{"compound": "orthorhombic BaGe₂PdRh", "space_group": "#22", "system": "at 0.5 GPa", "method": "DFT-r2SCAN", "density of states within about 0.4 eV of the Fermi level [states/eV per atom]": 0.521}
{"compound": "monoclinic Pd₈Sr₃Y", "space_group": "#8", "method": "EV93", "density of states within about 0.4 eV of the Fermi level [states/eV per atom]": 0.502}
{"compound": "VSi2", "space_group": "Pnma", "method": "MS0", "density of states within about 0.4 eV of the Fermi level [states/eV per atom]": 0.601}
{"compound": "orthorhombic Ag₁₂AuIn₃", "space_group": "#42", "method": "DFT-HSE06", "remark": "doubtful: the average over energy may be far from the value at the Fermi level itself, and can even change the other way", "density of states within about 0.4 eV of the Fermi level [states/eV per atom]": 0.250}